When AlB3N4 (space group Imm2, orthorhombic) is calculated with GFN1-xTB (tight binding) (remark: doubtful: it relaxed to a cell whose proportions differ from the given one's by over 8%), the unit cell volume is 184.8 Å³, the number of atoms in the cell is 16 and the volume per atom is 11.55 Å³. When Y4ZnPdAu2Al8 (space group Cm, monoclinic) is calculated with DFT-PBEsol, the unit cell volume is 600.0 Å³ and the number of formula units Z is 2. When Na2Ta2Se3S (space group P3m1, trigonal) is calculated with hybrid DFT (HSE06), the unit cell volume is 154.8 Å³, the number of atoms in the cell is 8 and the volume per atom is 19.35 Å³. When Ba2PtZnC6 (space group P-6m2) is calculated with r2SCAN+rVV10, the unit cell volume is 160.7 Å³ and the number of formula units Z is 1. When CuIn2 (space group Fm-3m, cubic) is calculated with LAK, the unit cell volume (12 atoms) is 269.5 Å³. We ran r2SCAN+rVV10 on Zn3Al2Te6 (space group R3) and found that its unit cell volume (hexagonal axes, 33 atoms) is 982.7 Å³ and its volume per atom is 29.78 Å³. When Y2CdSe4 (space group Imma, orthorhombic) is calculated with r2SCAN+rVV10, the unit cell volume is 747.6 Å³ and the number of formula units Z is 4. When TaNb4V (space group P-3m1) is calculated with DFT (r2SCAN), the unit cell volume is 104.9 Å³ and the number of atoms in the cell is 6. When ZrIBr (space group Pnma, orthorhombic) is calculated with r2SCAN+rVV10, the unit cell volume is 346.9 Å³ and the number of atoms in the cell is 12. When KOCN (space group R3m, rhombohedral) is calculated with B3LYP, the unit cell volume (hexagonal axes) is 247.8 Å³ and the number of atoms in the cell is 12. We ran DFT-PBEsol on CaTiO3 (space group P4mm, tetragonal) and found that its unit cell volume is 58.09 Å³, its number of formula units Z is 1 and its volume per atom is 11.62 Å³. When sulvanite (Cu3VS4) is calculated with DFT-PBE, the unit cell volume is 160.8 Å³ and the number of formula units Z is 1. When Bi4As2Te3 (space group P-3m1) is calculated with rVV10, the unit cell volume is 293.9 Å³, the number of formula units Z is 1 and the volume per atom is 32.65 Å³. We ran r2SCAN+rVV10 on Li4CdN2 (space group R3m, rhombohedral) and found that its unit cell volume (hexagonal axes, Z = 3) is 200.6 Å³. When LaMgPd2Zn (space group I-4m2) is calculated with r2SCAN+SOC, the unit cell volume is 202.4 Å³ and the number of atoms in the cell is 10. We ran DFT (LDA) on In4PAs3 (space group Cmmm, orthorhombic) and found that its unit cell volume is 345.9 Å³ and its number of formula units Z is 2.